Computed values

formula & symmetry & functional & result \\
\hline
alpha-divanadium carbide & - & rVV10 & unit cell volume 133.0 Å³; number of formula units Z 4; volume per atom 11.08 Å³ \\
LuYTi2O6 & P4/mmm, No. 123 & DFT (PBE) & unit cell volume 115.6 Å³; number of formula units Z 1 \\
PdNi3Sn2Si2 & Pm & PET-OMat-S (machine-learned potential) & unit cell volume (Z = 1) 125.1 Å³; volume per atom 15.64 Å³ \\
Ca4Ir2InGaN2 & I4/mmm & r2SCAN+SOC & unit cell volume (20 atoms) 388.0 Å³; volume per atom 19.40 Å³ \\
mercury sulfide (HgS) & P6_3mc, No. 186 & Stillinger-Weber (force field) & unit cell volume (8 atoms) 201.0 Å³ \\
RuCo3Si4 & R3, No. 146 & SevenNet-l3i5 (machine-learned potential) & unit cell volume (hexagonal axes, Z = 3) 276.4 Å³; volume per atom 11.51 Å³ \\
Zr4Rh2N & Fd-3m, No. 227 & DFT (r2SCAN) & unit cell volume (112 atoms) 1904 Å³ \\
defect stannite ZnGa2Se4 & I-42m & DFT (r2SCAN) & unit cell volume (Z = 2) 336.6 Å³; volume per atom 24.04 Å³ \\
Zn2SeTe & P3m1 & MACE-MPA-0 (machine-learned potential) & unit cell volume 214.3 Å³; number of formula units Z 2 \\
ScSb7(PO4)8 & Cm, No. 8 & rev-vdW-DF2 & unit cell volume 1291 Å³; number of atoms in the cell 96; volume per atom 13.45 Å³ \\
Ba3Ir2H12 & P-3m1 & DFT (r2SCAN) & unit cell volume (17 atoms) 231.2 Å³; volume per atom 13.60 Å³ \\
ThCI3 & C2/m, No. 12 & r2SCAN+rVV10 & unit cell volume (20 atoms) 686.2 Å³ \\